Calculated properties

zinc-blende CdS (F-43m); r2SCAN+rVV10; conventional cell volume (Z = 4) 200.3 Å³
FeMn3Sr6O14 (Amm2); r2SCAN+U; conventional cell volume 586.1 Å³; number of formula units Z 2
hexagonal CuSe; DFT-PBEsol; conventional cell volume 233.4 Å³; number of formula units Z 6
AlIrHf (Pnma); DFT-r2SCAN; conventional cell volume 203.5 Å³; number of atoms in the cell 12
Y5AsS4 (Immm); DFT-r2SCAN; conventional cell volume (Z = 2) 436.4 Å³
WSc (P4/nmm); rSCAN; conventional cell volume 78.59 Å³; number of atoms in the cell 4
In3Au3Gd (Pmmn); PBE+U; conventional cell volume (14 atoms) 326.1 Å³
HfGeSi2O8 (C222); DFT-PBE; conventional cell volume 256.9 Å³; number of formula units Z 2
Sc2NI (P63/mmc); DFT-r2SCAN; conventional cell volume (Z = 2) 142.7 Å³
Nb2Fe2Lu2Sr3As2N6S (Immm); DFT-r2SCAN; conventional cell volume 638.3 Å³; number of atoms in the cell 36
In6Te2SeS12 (I4/m); DFT-HSE06; conventional cell volume (42 atoms) 1115 Å³
RuZrSi (Ima2); DFT-PBEsol; conventional cell volume 559.9 Å³; number of atoms in the cell 36
TiNa2In3O6 (C2/m); DFT-r2SCAN; conventional cell volume 726.1 Å³; number of formula units Z 4; volume per atom 15.13 Å³
FeHf4Si (P4/mcc); r2SCAN+rVV10; conventional cell volume (12 atoms) 219.9 Å³
Ta2AsP (Imm2); DFT-r2SCAN; conventional cell volume 132.3 Å³; number of formula units Z 2; volume per atom 16.53 Å³
GdZnPO (R-3m); DFT-r2SCAN; conventional cell volume (hexagonal axes) 403.9 Å³; number of formula units Z 6; volume per atom 16.83 Å³
TiSi2O6 (C2); DFT-PBE; conventional cell volume 275.7 Å³; number of formula units Z 2
Sc3LiNa2Se6 (C2/m); DFT-r2SCAN; conventional cell volume (24 atoms) 534.5 Å³; volume per atom 22.27 Å³
VBaSbO6 (P312); r2SCAN+D3(BJ); conventional cell volume 132.2 Å³; number of formula units Z 1
HgMgS2 (Pmmn); DFT-r2SCAN; conventional cell volume (8 atoms) 156.8 Å³
Al7Ru (Cmmm); DFT-r2SCAN; conventional cell volume 239.0 Å³; number of atoms in the cell 16
AlB6N7 (Fmm2); GFN1-xTB (tight binding); conventional cell volume 571.2 Å³; number of atoms in the cell 56
TiW3N4 (P-6m2); DFT-PBEsol; conventional cell volume 78.69 Å³; number of formula units Z 1
CuCaGeSi2 (I4mm); MS2; conventional cell volume 174.3 Å³; number of atoms in the cell 10